Simulation summary

B20 MnSi | PBEsol+DMFT | electronic heat capacity coefficient γ: 10.494 mJ/(mol K²) [experiment: Sommerfeld coefficient = 38 mJ/(mol K²) (early sample of moderate quality, heat capacity)]
YCo5Si3 (P63/m) | r²SCAN | energy above hull: 40 meV/atom | cohesive energy: 5.13 eV/atom | states at Fermi level: 0.59 per eV per atom | unenhanced Sommerfeld coefficient: 12.42 mJ/(mol K²) | density: 6.89 g/cm³
Cr2MnC (Cmcm) | r²SCAN | energy above hull: 92 meV/atom | cohesive energy: 4.39 eV/atom | states at Fermi level: 0.75 per eV per atom | unenhanced Sommerfeld coefficient: 7.08 mJ/(mol K²) | density: 6.96 g/cm³
CaF2-type NiSi2 | r2SCAN, quasi-harmonic to first order, at constant pressure, with the electrons' part, if any | heat capacity at constant pressure at 300 K by r2SCAN: 65.4 J/(mol K)
MgHfAuZn (F-43m) | r²SCAN | energy above hull: 44 meV/atom | cohesive energy: 3.64 eV/atom | states at Fermi level: 0.36 per eV per atom | unenhanced Sommerfeld coefficient: 3.40 mJ/(mol K²) | density: 10.88 g/cm³ | formation energy with spin-orbit coupling: -0.424 eV/atom
ZrTiAu (I4mm) | PBEsol+DMFT | electronic heat capacity coefficient γ: 3.243 mJ/(mol K²)
Nb2WTiO8(100) (Cmmm), 3.4-Å-thick slab | PBEsol+DMFT | electronic heat capacity coefficient γ: 41.77 mJ/(mol K²)
Nb2NiAs (P21/m), (010) surface, 3.6 Å film | PBEsol+DMFT | electronic heat capacity coefficient γ: 11.188 mJ/(mol K²)